{"formula": "tetragonal PdLu2BaO5", "sg": "No. 127", "xc": "Hartree-Fock", "strong optical absorption onset E_onset at 10 μm⁻¹ [eV]": 14.17, "reflectivity at 589 nm [%]": 6.523, "real part of the complex refractive index at 589 nm": 1.686, "absorption index k at 589 nm": 0.000, "real part of the complex refractive index at 193 nm": 1.736, "absorption index k at 193 nm": 0.000}
{"formula": "monoclinic CdCa2O2I2", "sg": "No. 12", "xc": "DFT (r2SCAN)", "strong optical absorption onset E_onset at 10 μm⁻¹ [eV]": 4.253, "reflectivity at 589 nm [%]": 13.85, "real part of the complex refractive index at 589 nm": 2.185, "absorption index k at 589 nm": 0.000, "real part of the complex refractive index at 193 nm": 2.554, "absorption index k at 193 nm": 1.764}
{"formula": "monoclinic PbZrCa2O6", "sg": "No. 14", "case": "keeping the Sr2ZrPbO6 lattice", "xc": "DFT (PBEsol)", "strong optical absorption onset E_onset at 10 μm⁻¹ [eV]": 2.608, "reflectivity at 589 nm [%]": 19.95, "real part of the complex refractive index at 589 nm": 2.615, "absorption index k at 589 nm": 0.001, "real part of the complex refractive index at 193 nm": 2.180, "absorption index k at 193 nm": 1.337}
{"formula": "Be2Si2PAs3", "sg": "C2", "xc": "TPSS", "strong optical absorption onset E_onset at 10 μm⁻¹ [eV]": 2.854, "reflectivity at 589 nm [%]": 33.22, "real part of the complex refractive index at 589 nm": 3.721, "absorption index k at 589 nm": 0.018, "real part of the complex refractive index at 193 nm": 1.520, "absorption index k at 193 nm": 2.852}
{"formula": "orthorhombic ScYO3", "sg": "No. 62", "xc": "SCAN", "strong optical absorption onset E_onset at 10 μm⁻¹ [eV]": 5.439, "reflectivity at 589 nm [%]": 12.92, "real part of the complex refractive index at 589 nm": 2.122, "absorption index k at 589 nm": 0.000, "real part of the complex refractive index at 193 nm": 2.859, "absorption index k at 193 nm": 1.009}
{"formula": "tetragonal ZnSe", "sg": "No. 136", "xc": "DFT (r2SCAN)", "strong optical absorption onset E_onset at 10 μm⁻¹ [eV]": 3.507, "real part of the complex refractive index at 193 nm": 2.418, "absorption index k at 193 nm": 1.618, "experiment": "ZnSe (F-43m): refractive index 2.4 (at 2500 nm)"}
{"formula": "Bi3GaS3Te3", "sg": "Pm", "case": "+2.4% biaxial strain in the (001) plane", "xc": "rev-vdW-DF2", "strong optical absorption onset E_onset at 10 μm⁻¹ [eV]": 1.315, "reflectivity at 589 nm [%]": 53.91, "real part of the complex refractive index at 589 nm": 5.127, "absorption index k at 589 nm": 2.637, "real part of the complex refractive index at 193 nm": 1.136, "absorption index k at 193 nm": 1.348}
{"formula": "orthorhombic ZnSiO3", "sg": "No. 63", "xc": "DFT (r2SCAN)", "strong optical absorption onset E_onset at 10 μm⁻¹ [eV]": 5.404, "reflectivity at 589 nm [%]": 10.20, "real part of the complex refractive index at 589 nm": 1.938, "absorption index k at 589 nm": 0.000, "real part of the complex refractive index at 193 nm": 2.178, "absorption index k at 193 nm": 0.337, "experiment": "ZnSiO3 (amorphous): refractive index 1.65 (at 589 nm)"}
{"formula": "tetragonal SiZrTi2O8", "sg": "No. 89", "xc": "hybrid DFT (HSE06)", "strong optical absorption onset E_onset at 10 μm⁻¹ [eV]": 4.351, "reflectivity at 589 nm [%]": 18.02, "real part of the complex refractive index at 589 nm": 2.475, "absorption index k at 589 nm": 0.000, "real part of the complex refractive index at 193 nm": 2.917, "absorption index k at 193 nm": 1.222}
{"formula": "rhombohedral Sb2S3", "sg": "No. 167", "xc": "TM", "strong optical absorption onset E_onset at 10 μm⁻¹ [eV]": 2.021, "reflectivity at 589 nm [%]": 36.01, "real part of the complex refractive index at 589 nm": 3.920, "absorption index k at 589 nm": 0.544, "real part of the complex refractive index at 193 nm": 1.626, "absorption index k at 193 nm": 1.594, "experiment": "Sb2S3 (Pnma): refractive index 3.308 (at 1550 nm, crystalline state, ellipsometry)"}
{"formula": "trigonal HfBaAs2O8", "sg": "No. 164", "case": "keeping the BaHfP2O8 lattice", "xc": "DFT (PBEsol)", "strong optical absorption onset E_onset at 10 μm⁻¹ [eV]": 5.288, "reflectivity at 589 nm [%]": 10.14, "real part of the complex refractive index at 589 nm": 1.934, "absorption index k at 589 nm": 0.000, "real part of the complex refractive index at 193 nm": 2.357, "absorption index k at 193 nm": 0.693}
{"formula": "tetragonal CdKRbO2", "sg": "No. 107", "case": "-1.5% (001) biaxial strain", "xc": "r2SCANh", "strong optical absorption onset E_onset at 10 μm⁻¹ [eV]": 3.888, "reflectivity at 589 nm [%]": 9.357, "real part of the complex refractive index at 589 nm": 1.881, "absorption index k at 589 nm": 0.000, "real part of the complex refractive index at 193 nm": 1.522, "absorption index k at 193 nm": 1.355}